DFT results

RbBrCl (space group No. 139) | r2SCAN+rVV10 | crystal density: 3.15 g/cm^3 | E_coh per atom: 2.74 eV per atom